According to HISS, CdHgS2 [I-42d, No. 122] has a unit cell volume of 403.7 Å³ and a number of formula units Z of 4. According to HSE06+D3, NaBaBi [Pnma] has a unit cell volume of 404.3 Å³ and a number of atoms in the cell of 12. According to r2SCAN+rVV10, UAsN [P4/nmm, No. 129] has a unit cell volume of 97.26 Å³, a number of formula units Z of 2 and a volume per atom of 16.21 Å³. At the PET-MAD-S 1.6 (machine-learned potential) level, BaPd2Sb2 [I4/mmm] shows a unit cell volume (Z = 2) of 248.7 Å³. According to LDA, Li3SrAlTe4 [P-43m, No. 215] has a unit cell volume of 267.3 Å³ and a number of formula units Z of 1. According to Stillinger-Weber (force field), HgZnSeS [Cc, No. 9] has a unit cell volume (16 atoms) of 382.4 Å³. At the r2SCAN level, Ba3WO6 (tribarium tungstate) [Fm-3m, No. 225] shows a unit cell volume (40 atoms) of 695.4 Å³ and a volume per atom of 17.38 Å³. At the r2SCAN level, ScPt2Si [Pnma] shows a unit cell volume (16 atoms) of 256.3 Å³ and a volume per atom of 16.02 Å³. According to r2SCAN, NbP (niobium phosphide) [I41md, No. 109] has a unit cell volume (8 atoms) of 127.8 Å³ and a volume per atom of 15.97 Å³. According to AM05, SrTiO3 (STO) [R-3c, No. 167] has a unit cell volume (hexagonal axes) of 355.7 Å³, a number of formula units Z of 6 and a volume per atom of 11.86 Å³. According to SevenNet-0 (machine-learned potential), YSc3HfZrO10 [Cm] has a unit cell volume of 460.1 Å³, a number of formula units Z of 2 and a volume per atom of 14.38 Å³. At the MACE-MPA-0 (machine-learned potential) level, InSbTe3 [Immm, No. 71] shows a unit cell volume (20 atoms) of 649.4 Å³. At the r2SCAN+rVV10 level, Bi2PdHfSe6 [P21/m] shows a unit cell volume of 508.2 Å³ and a number of formula units Z of 2. According to r2SCAN+rVV10, Gd4CoAt5 [P-1, No. 2] has a unit cell volume (10 atoms) of 357.5 Å³. According to r2SCAN+U, Li4Ni3F12 [P-1, No. 2] has a unit cell volume (19 atoms) of 184.9 Å³. According to r2SCAN+rVV10, HfMoO5 [P-1, No. 2] has a unit cell volume (14 atoms) of 167.6 Å³. According to r2SCAN, GaCrF6 [R-3, No. 148] has a unit cell volume (hexagonal axes) of 278.4 Å³ and a number of formula units Z of 3. According to vdW-DF3-opt2, Rb4TeSe [P4/mmm, No. 123] has a unit cell volume of 276.2 Å³ and a number of formula units Z of 1. At the MACE-MPA-0 (machine-learned potential) level, In2Ga2AlSbAs4 [Cm] shows a unit cell volume of 541.2 Å³ and a number of formula units Z of 2. At the BLYP level, gamma-lithium aluminum oxide shows a unit cell volume (Z = 4) of 174.4 Å³. According to r2SCAN+rVV10, C3H3ClN2O3 [P21/m, No. 11] has a unit cell volume (24 atoms) of 261.7 Å³. According to r2SCAN0, Ca4BiTeSBr [I-4m2, No. 119] has a unit cell volume of 477.9 Å³ and a number of atoms in the cell of 16. According to PBEsol, zinc-blende hafnium carbide [F-43m, No. 216] has a unit cell volume of 124.6 Å³ and a number of formula units Z of 4. According to PET-OMAD-S+D3(BJ) (machine-learned potential), CsMg2Hg2As3 [Pmmm, No. 47] has a unit cell volume of 195.9 Å³, a number of atoms in the cell of 8 and a volume per atom of 24.49 Å³.